Hf3SSe3Te2 (Cm, monoclinic) by r2SCAN+D3(BJ) → unit cell volume 480.2 Å³, number of atoms in the cell 18
Ag6Cu3Pd3Sn4 (Cm, monoclinic) by PBEsol → unit cell volume (Z = 2) 526.1 Å³
Mo2Zr5 (I4/mmm, tetragonal) by r2SCAN → unit cell volume 292.0 Å³, number of formula units Z 2
Pd2V3 (I4/mmm, tetragonal) by PBEsol → unit cell volume 136.0 Å³, number of atoms in the cell 10, volume per atom 13.60 Å³
Al3AsIn2N4 (R3m, rhombohedral) by PBEsol → unit cell volume (hexagonal axes) 424.4 Å³, number of atoms in the cell 30
BiBO3 (P21/c) by HSE06+D3 → unit cell volume (Z = 4) 256.4 Å³, volume per atom 12.82 Å³
orthorhombic tridymite (O2Si) (C2221, orthorhombic) by PET-OMAD-S (machine-learned potential) → unit cell volume 368.3 Å³, number of atoms in the cell 24, volume per atom 15.34 Å³
A15 GaNb3 by r2SCAN → unit cell volume 137.7 Å³, number of atoms in the cell 8
Mg2Sr (Fd-3m, cubic) by PET-OMAD-S (machine-learned potential) → unit cell volume (24 atoms) 733.3 Å³
ScRu2P2 (I4/mmm) by LDA → unit cell volume (10 atoms) 142.0 Å³, volume per atom 14.20 Å³
NiPdPt2S8 (P-1, triclinic) by LDA (remark: doubtful: it relaxed to a cell whose proportions differ from the given one's by over 8%) → unit cell volume 188.2 Å³, number of formula units Z 1, volume per atom 15.69 Å³
Fe2SbTe (P-6m2, hexagonal) by PBEsol → unit cell volume (Z = 1) 67.31 Å³, volume per atom 16.83 Å³
In2Al3GaN6 (Cm) by PBE → unit cell volume 298.6 Å³, number of formula units Z 2, volume per atom 12.44 Å³
AgGeY2 (Amm2, orthorhombic) by r2SCAN → unit cell volume (8 atoms) 193.3 Å³
C3Hf2Ti (I4/mmm, tetragonal) by WC → unit cell volume (Z = 2) 139.5 Å³
As3Cd4Cs (P4/mmm, tetragonal) by MS0 → unit cell volume (8 atoms) 224.2 Å³, volume per atom 28.02 Å³
BaFe2O6Ti (C2/m, monoclinic) by r2SCAN+U → unit cell volume 523.6 Å³, number of atoms in the cell 40
Ge3InN5 (P21, monoclinic) by r2SCAN → unit cell volume (36 atoms) 464.0 Å³, volume per atom 12.89 Å³
Cs2TlAlF6 (Fm-3m) by r2SCAN → unit cell volume (40 atoms) 739.6 Å³
Al5Cu8Re2 (P-3m1, trigonal) by r2SCAN+rVV10 → unit cell volume 191.4 Å³, number of atoms in the cell 15
Hf2ZrS6 (Cm) by PET-OMAD-S (machine-learned potential) → unit cell volume 391.6 Å³, number of formula units Z 2
GaIr2U2 (P4/mbm, tetragonal) by MACE-MPA-0 (machine-learned potential) → unit cell volume 200.1 Å³, number of atoms in the cell 10
I2Pb (P42/nmc, tetragonal) by r2SCAN+rVV10 → unit cell volume (Z = 2) 248.2 Å³
BaLaMnO4 (I4mm) by PET-OMat-S (machine-learned potential) → unit cell volume (14 atoms) 209.6 Å³, volume per atom 14.97 Å³
As2CdLi2Zn (P-4m2, tetragonal) by LDA → unit cell volume (6 atoms) 107.1 Å³
La4Ga2Sn3Ge3 (C2) by PBEsol → unit cell volume (24 atoms) 609.8 Å³
Al3Hf3N (Fd-3m, cubic) by r2SCAN → unit cell volume (112 atoms) 1781 Å³
Pd9Sn2Te (P4/mmm, tetragonal) by r2SCAN → unit cell volume (Z = 1) 195.4 Å³
SnCdZnO3 (P3m1) by PBEsol → unit cell volume 181.8 Å³, number of formula units Z 2
2H-SeZn by PBEsol → unit cell volume 89.69 Å³, number of atoms in the cell 4, volume per atom 22.42 Å³
Cs6Hg4KP4Rb (Cm, monoclinic) by PET-OMAD-S (machine-learned potential) (remark: doubtful: it relaxed to a cell whose proportions differ from the given one's by over 8%) → unit cell volume 1450 Å³, number of formula units Z 2
C6H11NO2 (P21/c, monoclinic) by r2SCAN+rVV10 → unit cell volume (80 atoms) 615.2 Å³